Compound, Symmetry, Method, Result
Sr2Mn(BO3)2, R-3m, r2SCAN+U, density of states effective mass for electrons 0.52 mₑ; effective conduction band density of states (300 K) 9.5e+18 cm⁻³; energy separation to the next conduction band of the same spin 0.94 eV; mh* 2.0 mₑ; mdh* 3.6 mₑ; effective density of states at the valence band edge at room temperature 1.7e+20 cm⁻³
Ga2Cu2TeS3, "C2, no. 5", r2SCAN, density of states effective mass for electrons 0.16 mₑ; effective conduction band density of states (300 K) 1.6e+18 cm⁻³; energy offset of the second conduction band from the first 1.25 eV; mh* 0.66 mₑ; mdh* 0.81 mₑ; effective density of states at the valence band edge at room temperature 1.8e+19 cm⁻³
OsLi3O4, "P2/c, no. 13", r2SCAN, density of states effective mass for electrons 14 mₑ; effective conduction band density of states (300 K) 1.3e+21 cm⁻³; energy separation to the next conduction band of the same spin 0.00 eV; mh* 11 mₑ; mdh* 13 mₑ; effective density of states at the valence band edge at room temperature 1.1e+21 cm⁻³
Na2TlPuF6, R3, r2SCAN, density of states effective mass for electrons 23 mₑ; effective conduction band density of states (300 K) 2.7e+21 cm⁻³; energy separation to the next conduction band of the same spin 0.07 eV; absolute energy difference between the majority- and minority-spin conduction band edges 0.87 eV; mdh* 35 mₑ; effective density of states at the valence band edge at room temperature 5.3e+21 cm⁻³
Ni3MgF8, "R-3m, no. 166", r2SCAN+U+rVV10, density of states effective mass for electrons 7.5 mₑ; effective conduction band density of states (300 K) 5.2e+20 cm⁻³; energy separation to the next conduction band of the same spin 0.03 eV; absolute energy difference between the majority- and minority-spin conduction band edges 0.56 eV; mh* 8.0 mₑ; mdh* 5.8 mₑ
ordered HfSe0.5S1.5, "P-3m1, no. 164", r2SCAN+rVV10, density of states effective mass for electrons 0.61 mₑ; effective conduction band density of states (300 K) 1.2e+19 cm⁻³; energy offset of the second conduction band from the first 0.17 eV; mh* 0.73 mₑ; mdh* 2.8 mₑ; effective density of states at the valence band edge at room temperature 1.2e+20 cm⁻³
MgZn3Se4, P-43m, r2SCAN, density of states effective mass for electrons 0.15 mₑ; effective conduction band density of states (300 K) 1.5e+18 cm⁻³; energy offset of the second conduction band from the first 1.26 eV; mh* 0.80 mₑ; mdh* 2.4 mₑ; effective density of states at the valence band edge at room temperature 9.3e+19 cm⁻³
CsH5I2O6F4, "P21/c, no. 14", r2SCAN, density of states effective mass for electrons 2.9 mₑ; effective conduction band density of states (300 K) 1.3e+20 cm⁻³; energy offset of the second conduction band from the first 0.00 eV; mh* 2.0 mₑ; mdh* 2.8 mₑ; effective density of states at the valence band edge at room temperature 1.2e+20 cm⁻³
Al4Mn3YO12, "Im-3, no. 204", r2SCAN+U, density of states effective mass for electrons 40 mₑ; effective conduction band density of states (300 K) 6.3e+21 cm⁻³; energy separation to the next conduction band of the same spin 0.00 eV; mh* 2.5 mₑ; mdh* 7.3 mₑ; effective density of states at the valence band edge at room temperature 4.9e+20 cm⁻³
C10H16BrN3, Cc, r2SCAN+rVV10, density of states effective mass for electrons 9.6 mₑ; effective conduction band density of states (300 K) 7.4e+20 cm⁻³; energy offset of the second conduction band from the first 0.03 eV; mh* 12 mₑ; mdh* 7.1 mₑ; effective density of states at the valence band edge at room temperature 4.7e+20 cm⁻³
RbCsCN2, "Cm, no. 8", r2SCAN, density of states effective mass for electrons 0.59 mₑ; effective conduction band density of states (300 K) 1.1e+19 cm⁻³; energy offset of the second conduction band from the first 0.44 eV; mh* 2.2 mₑ; mdh* 3.8 mₑ; effective density of states at the valence band edge at room temperature 1.9e+20 cm⁻³
SnMg2Tl3Cl9, "P-3m1, no. 164", r2SCAN+rVV10, density of states effective mass for electrons 1.1 mₑ; effective conduction band density of states (300 K) 2.7e+19 cm⁻³; energy offset of the second conduction band from the first 0.16 eV; mh* 3.1 mₑ; mdh* 6.0 mₑ; effective density of states at the valence band edge at room temperature 3.7e+20 cm⁻³
TlUCl5, C2/c, r2SCAN+U, density of states effective mass for electrons 22 mₑ; effective conduction band density of states (300 K) 2.5e+21 cm⁻³; energy separation to the next conduction band of the same spin 0.28 eV; mdh* 15 mₑ; effective density of states at the valence band edge at room temperature 1.5e+21 cm⁻³; splitting between the top valence band and the next same-spin band 0.00 eV
V3Fe2CuO12, "P-1, no. 2", r2SCAN+U, density of states effective mass for electrons 12 mₑ; effective conduction band density of states (300 K) 1e+21 cm⁻³; energy separation to the next conduction band of the same spin 0.00 eV; mdh* 18 mₑ; effective density of states at the valence band edge at room temperature 1.9e+21 cm⁻³; splitting between the top valence band and the next same-spin band 0.00 eV
CoAgCaF6, "Cc, no. 9", r2SCAN+U, density of states effective mass for electrons 20 mₑ; effective conduction band density of states (300 K) 2.3e+21 cm⁻³; energy separation to the next conduction band of the same spin 0.20 eV; mh* 6.8 mₑ; mdh* 7.8 mₑ; effective density of states at the valence band edge at room temperature 5.5e+20 cm⁻³
C5H7N3OS, "P-1, no. 2", r2SCAN+rVV10, density of states effective mass for electrons 9.5 mₑ; effective conduction band density of states (300 K) 7.3e+20 cm⁻³; energy offset of the second conduction band from the first 0.07 eV; mh* 5.9 mₑ; mdh* 8.4 mₑ; effective density of states at the valence band edge at room temperature 6.1e+20 cm⁻³
TlK2BO3, "Pmmn, no. 59", r2SCAN, density of states effective mass for electrons 1.5 mₑ; effective conduction band density of states (300 K) 4.4e+19 cm⁻³; energy offset of the second conduction band from the first 0.00 eV; mh* 1.5 mₑ; mdh* 4.3 mₑ; effective density of states at the valence band edge at room temperature 2.2e+20 cm⁻³
MnCoRb2Cl6, "R-3m, no. 166", r2SCAN+U, density of states effective mass for electrons 9.4 mₑ; effective conduction band density of states (300 K) 7.2e+20 cm⁻³; energy separation to the next conduction band of the same spin 0.06 eV; absolute energy difference between the majority- and minority-spin conduction band edges 1.48 eV; mh* 6.2 mₑ; mdh* 9.6 mₑ
RuCuLaBaO6, "P1, no. 1", r2SCAN, density of states effective mass for electrons 4.9 mₑ; effective conduction band density of states (300 K) 2.7e+20 cm⁻³; energy separation to the next conduction band of the same spin 0.41 eV; mh* 2.7 mₑ; mdh* 6.4 mₑ; effective density of states at the valence band edge at room temperature 4.1e+20 cm⁻³
CrCaSi2O6, "C2/c, no. 15", r2SCAN+U, density of states effective mass for electrons 4.8 mₑ; effective conduction band density of states (300 K) 2.6e+20 cm⁻³; energy separation to the next conduction band of the same spin 0.12 eV; mdh* 28 mₑ; effective density of states at the valence band edge at room temperature 3.8e+21 cm⁻³; splitting between the top valence band and the next same-spin band 0.00 eV
Cs2Sn2O3, I213, r2SCAN+rVV10, density of states effective mass for electrons 1.8 mₑ; effective conduction band density of states (300 K) 6e+19 cm⁻³; energy offset of the second conduction band from the first 0.00 eV; mh* 0.37 mₑ; mdh* 0.35 mₑ; effective density of states at the valence band edge at room temperature 5.2e+18 cm⁻³
NdRbTe2, "R-3m, no. 166", r2SCAN+rVV10, density of states effective mass for electrons 1.3 mₑ; effective conduction band density of states (300 K) 3.7e+19 cm⁻³; energy offset of the second conduction band from the first 1.95 eV; mh* 0.55 mₑ; mdh* 1.1 mₑ; effective density of states at the valence band edge at room temperature 2.8e+19 cm⁻³
MnC6O2N6H8, "C2/m, no. 12", r2SCAN+rVV10, density of states effective mass for electrons 13 mₑ; effective conduction band density of states (300 K) 1.2e+21 cm⁻³; energy separation to the next conduction band of the same spin 0.20 eV; mdh* 28 mₑ; effective density of states at the valence band edge at room temperature 3.6e+21 cm⁻³; splitting between the top valence band and the next same-spin band 0.08 eV
NpCaNa2Cl8, "P2/m, no. 10", r2SCAN+rVV10, density of states effective mass for electrons 11 mₑ; effective conduction band density of states (300 K) 8.7e+20 cm⁻³; energy separation to the next conduction band of the same spin 0.00 eV; absolute energy difference between the majority- and minority-spin conduction band edges 0.55 eV; mh* 16 mₑ; mdh* 7.7 mₑ
AuRbI3, "C2/m, no. 12", r2SCAN+rVV10, density of states effective mass for electrons 1.1 mₑ; effective conduction band density of states (300 K) 2.9e+19 cm⁻³; energy offset of the second conduction band from the first 2.41 eV; mh* 0.42 mₑ; mdh* 1.0 mₑ; effective density of states at the valence band edge at room temperature 2.7e+19 cm⁻³
LuCsP2Se7, "C2, no. 5", r2SCAN+rVV10, density of states effective mass for electrons 0.71 mₑ; effective conduction band density of states (300 K) 1.5e+19 cm⁻³; energy offset of the second conduction band from the first 0.64 eV; mh* 2.0 mₑ; mdh* 1.9 mₑ; effective density of states at the valence band edge at room temperature 6.7e+19 cm⁻³
MoAlIn2O6, "R3, no. 146", r2SCAN+U, density of states effective mass for electrons 0.34 mₑ; effective conduction band density of states (300 K) 4.9e+18 cm⁻³; energy separation to the next conduction band of the same spin 2.08 eV; mh* 4.4 mₑ; mdh* 4.7 mₑ; effective density of states at the valence band edge at room temperature 2.5e+20 cm⁻³
Cu2SO4, Fddd, r2SCAN+rVV10, density of states effective mass for electrons 0.92 mₑ; effective conduction band density of states (300 K) 2.2e+19 cm⁻³; energy offset of the second conduction band from the first 0.90 eV; mh* 3.4 mₑ; mdh* 7.5 mₑ; effective density of states at the valence band edge at room temperature 5.1e+20 cm⁻³
MoCa2O4F, "C2/m, no. 12", r2SCAN+U, density of states effective mass for electrons 21 mₑ; effective conduction band density of states (300 K) 2.4e+21 cm⁻³; energy separation to the next conduction band of the same spin 0.19 eV; mh* 4.1 mₑ; mdh* 9.4 mₑ; effective density of states at the valence band edge at room temperature 7.3e+20 cm⁻³
KAgN2O6, "C2/c, no. 15", r2SCAN, density of states effective mass for electrons 2.0 mₑ; effective conduction band density of states (300 K) 7.1e+19 cm⁻³; energy offset of the second conduction band from the first 0.64 eV; mh* 17 mₑ; mdh* 18 mₑ; effective density of states at the valence band edge at room temperature 2e+21 cm⁻³
ZrMnO3, "R3c, no. 161", r2SCAN+U, density of states effective mass for electrons 10 mₑ; effective conduction band density of states (300 K) 7.9e+20 cm⁻³; energy separation to the next conduction band of the same spin 0.02 eV; mh* 6.9 mₑ; mdh* 17 mₑ; effective density of states at the valence band edge at room temperature 1.8e+21 cm⁻³
AgF, "P63/mcm, no. 193", r2SCAN, density of states effective mass for electrons 0.86 mₑ; effective conduction band density of states (300 K) 2e+19 cm⁻³; energy offset of the second conduction band from the first 4.18 eV; mh* 3.9 mₑ; mdh* 10 mₑ; effective density of states at the valence band edge at room temperature 8.2e+20 cm⁻³